Calculated properties

Within DFT (PBEsol), Hg3Se2Te (Cm) is found to have a cell volume V of 368.2 Å³ and a number of atoms in the cell of 12. Within DFT (r2SCAN), Ir4Zn2GaSi (R-3m) is found to have a unit cell volume (hexagonal axes) of 319.7 Å³ and a number of atoms in the cell of 24. Within DFT (r2SCAN), orthorhombic perovskite barium plutonate is found to have a unit cell volume of 337.0 Å³ and a number of formula units Z of 4. delta-tantalum nitride (Fm-3m) was studied in DFT (PBE), where its unit cell volume equals 86.38 Å³, its number of formula units Z equals 4 and its volume per atom equals 10.80 Å³. Within PET-OMAD-S (machine-learned potential), TiRuRhAl (P4mm) is found to have a volume of the unit cell of 54.78 Å³ and a number of atoms in the cell of 4. Within r2SCAN+rVV10, Zr2ScIr6Co3 (C2/m) is found to have a volume of the unit cell (Z = 2) of 355.2 Å³. Within r2SCAN-L, Pb3MgSnS5 (R3m) is found to have a unit cell volume (hexagonal axes) of 731.5 Å³ and a number of formula units Z of 3. LaCrB4 (Cmmm) was studied in PET-OMat-S (machine-learned potential), where its conventional cell volume equals 260.1 Å³ and its number of formula units Z equals 4.